Simulation summary

Crystal & Symmetry & Theory & Remark & Result \\
\hline
TiFe2Si & Fm-3m & HSEsol & - & unit-cell volume (Z = 4) 173.8 Å³; volume per atom 10.86 Å³ \\
kesterite-type SnHgCu$_{2}$S$_{4}$ & - & PET-OMat-S (machine-learned potential) & - & volume of the unit cell (16 atoms) 350.0 Å³ \\
monoclinic NiPS & P2$_{1}$/c, No. 14 & DFT-r2SCAN & - & unit cell volume 175.6 Å³; number of atoms in the cell 12 \\
tetragonal AuLaSb$_{2}$ & P4/nmm, No. 129 & PBE0 & - & cell volume V (8 atoms) 209.0 Å³ \\
monoclinic GaNi$_{3}$As$_{3}$ & Cm, No. 8 & r²SCAN+rVV10 & - & cell volume 199.9 Å³; number of atoms in the cell 14 \\
triclinic Ta$_{12}$PtBi$_{3}$O$_{36}$ & P1, No. 1 & DFT-r2SCAN & - & volume of the unit cell (52 atoms) 675.0 Å³; volume per atom 12.98 Å³ \\
monoclinic FeMgNa$_{2}$O$_{4}$ & P2/c, No. 13 & r²SCAN+U & - & volume of the unit cell 166.4 Å³; number of atoms in the cell 16 \\
Ga2TeSe4 & C2/m & HSE06+D3 & - & cell volume 382.5 Å³; number of atoms in the cell 14; volume per atom 27.32 Å³ \\
orthorhombic CrGdB$_{3}$C & Pbam, No. 55 & PBE+U & - & volume of the conventional unit cell 229.4 Å³; number of atoms in the cell 24 \\
tetragonal MoGa$_{2}$O$_{6}$ & P4$_{2}$/mnm, No. 136 & DFT-r2SCAN & - & unit cell volume (18 atoms) 185.8 Å³; volume per atom 10.32 Å³ \\
monoclinic AlHgAgTe$_{3}$ & Cm, No. 8 & DFT-HSE06 & - & unit cell volume (12 atoms) 388.2 Å³ \\
orthorhombic GaNiPdAu & Pmmm, No. 47 & DFT-PBEsol & doubtful: it relaxed to a cell whose proportions differ from the given one's by over 8% & unit cell volume (Z = 1) 55.67 Å³ \\
cubic AlAu$_{4}$U & F-43m, No. 216 & rVV10 & - & unit cell volume 503.1 Å³; number of formula units Z 4; volume per atom 20.96 Å³ \\
orthorhombic ordered HfGe$_{0.5}$Si$_{0.5}$O$_{4}$ & Cmm2, No. 35 & DFT-PBE & - & unit cell volume 257.8 Å³; number of atoms in the cell 24 \\
tetragonal SiTe$_{2}$ & I-42d, No. 122 & r²SCAN+rVV10 & - & cell volume V (12 atoms) 397.8 Å³; volume per atom 33.15 Å³ \\
hexagonal PtScP & P-62m, No. 189 & DFT-r2SCAN & - & conventional cell volume 143.0 Å³; number of formula units Z 3 \\
orthorhombic MgEuBaSb$_{2}$ & Cmc2$_{1}$, No. 36 & r²SCAN+rVV10 & - & cell volume 681.0 Å³; number of atoms in the cell 20; volume per atom 34.05 Å³ \\
BaNbP2O8 & C2/m & HISS & - & unit-cell volume (Z = 2) 350.9 Å³; volume per atom 14.62 Å³ \\
triclinic HgCu$_{2}$SiS$_{2}$Te$_{2}$ & P1, No. 1 & PET-OMat-S (machine-learned potential) & - & conventional cell volume (8 atoms) 190.8 Å³ \\
tetragonal Ga$_{2}$RhSc$_{2}$ & P4/mbm, No. 127 & DFT-r2SCAN & - & unit cell volume (10 atoms) 175.6 Å³ \\
hexagonal Ga$_{3}$CoFe$_{2}$Zr$_{3}$ & P-6, No. 174 & MACE-MPA-0 (machine-learned potential) & - & unit cell volume 140.9 Å³; number of atoms in the cell 9 \\
trigonal Ga$_{8}$Te$_{3}$Se$_{3}$S$_{2}$ & P3m1, No. 156 & PBE+D3(BJ) & - & volume of the unit cell 411.6 Å³; number of formula units Z 1; volume per atom 25.72 Å³ \\
orthorhombic BeLi$_{2}$F$_{4}$ & Pnma, No. 62 & r²SCAN+rVV10 & - & unit cell volume (Z = 4) 345.5 Å³; volume per atom 12.34 Å³ \\
monoclinic Hg$_{3}$ZnS$_{2}$Se$_{2}$ & C2, No. 5 & MACE-MPA-0 (machine-learned potential) & - & unit cell volume 432.0 Å³; number of formula units Z 2 \\